1. trigonal HfZrGeSe6 [P3m1]: DFT-PBEsol density 7.049 g cm⁻³, average distance from each atom to its closest neighbor 2.689 Å, a-axis lattice constant 4.927 Å, unit-cell edge length c 9.147 Å, ⟨d⟩ from the Ge site to its 6 NNs 2.837 Å
2. BaPdBi [Pnma]: DFT-PBEsol density 9.11 g cm⁻³, energy relative to competing phases 9 meV/atom, DOS at E_F 0.81 per eV per atom
3. fcc elemental gallium: DFT (r2SCAN) density 6.45 g cm⁻³, DOS at E_F 0.38 per eV per atom [measured: Ga (orthorhombic, A11, Cmce): density = 5.907 g/cm³]
4. hexagonal Ca6PtSb2 [P-62m]: r2SCAN+rVV10 density 4.29 g cm⁻³